Simulation summary

Task: estimate the r²SCAN+rVV10 result for Be2Rb2O3 (Pnma, #62).
Answer: magnetic moment per formula unit 0.00 μB

Task: estimate the DFT (r2SCAN) result for SrSb2Te4 (I4/mmm, #139).
Answer: magnetic moment per formula unit 0.00 μB

Q: What does DFT-LDA give for Fe2Pt2Ni (I4mm) (remark: another spin order may be lower)?
A: The magnetic moment per formula unit is 6.44 μB.

Task: estimate the r²SCAN+rVV10 result for RbSbAs (C2/m).
Answer: magnetic moment per formula unit 0.00 μB

Q: What does DFT (r2SCAN) give for Bi2Tl (P6/mmm, #191)?
A: The magnetic moment per formula unit is 0.00 μB.

Q: What does DFT (r2SCAN) give for Zn2BaP2 (P-3m1, #164)?
A: The magnetic moment per formula unit is 0.00 μB.

Q: What does DFT (r2SCAN) give for AlGa3Co8Ta4 (P4/mmm, #123)?
A: The magnetic moment per formula unit is 8.0 μB.

Task: estimate the DFT (r2SCAN) result for Ni12P5 (I4/m).
Answer: magnetic moment per formula unit 0.00 μB

Task: estimate the DFT (r2SCAN) result for MoHgSr2O6 (P21/c, #14).
Answer: magnetic moment per formula unit 0.00 μB

Q: What does revTPSS give for CuCo (P4/mmm, #123)?
A: The magnetic moment per formula unit is 1.74 μB.

Q: What does DFT (r2SCAN) give for NaLaW2O8 (sodium lanthanum tungstate) (I-4, #82)?
A: The magnetic moment per formula unit is 0.00 μB.

Task: estimate the DFT (r2SCAN) result for Ru2FeSr3O9 (P4/mmm, #123).
Answer: magnetic moment per formula unit 9.32 μB

Task: estimate the r²SCAN+D4 result for ClO2 (chlorine dioxide) (Pbca, #61).
Answer: magnetic moment per formula unit 0.00 μB

Task: estimate the r²SCAN+rVV10 result for YBH (Cmcm, #63).
Answer: magnetic moment per formula unit 0.00 μB

Task: estimate the r²SCAN+rVV10 result for C28H24CoN4O10 (P-1, #2).
Answer: magnetic moment per formula unit 0.00 μB

Task: estimate the r²SCAN+rVV10 result for LuTaOs2 (Fm-3m).
Answer: magnetic moment per formula unit 0.00 μB

Task: estimate the DFT (r2SCAN) result for GaCoSc4 (C2/c, #15).
Answer: magnetic moment per formula unit 0.00 μB

Q: What does DFT (r2SCAN) give for BiGaRh2 (P4/nmm, #129)?
A: The magnetic moment per formula unit is 0.00 μB.

Task: estimate the DFT (r2SCAN) result for Ca3CSe (Imm2).
Answer: magnetic moment per formula unit 0.00 μB

Task: estimate the r²SCAN+rVV10 result for KSrSb (P4/nmm).
Answer: magnetic moment per formula unit 0.00 μB

Task: estimate the DFT (r2SCAN) result for Li2O (lithium oxide) (P4/nmm, #129).
Answer: magnetic moment per formula unit 0.00 μB

Q: What does DFT (PBE) give for AlAuMn6C2 (P4/mmm, #123) (remark: another spin order may be lower)?
A: The magnetic moment per formula unit is 10.56 μB.

Q: What does r²SCAN+U give for Ba3NiOs2O9 (P-3m1)?
A: The magnetic moment per formula unit is 0.00 μB.

Task: estimate the DFT (r2SCAN) result for SnTiCu2 (P4/mmm, #123).
Answer: magnetic moment per formula unit 0.00 μB